Si in C2/m | Tersoff (force field) | volume of the conventional unit cell: 335.8 Å³ | number of atoms in the cell: 16
Ba2Ag2AsBi in P-6m2 | PET-MAD-S 1.6 (machine-learned potential) | volume of the conventional unit cell: 183.4 Å³ | number of formula units Z: 1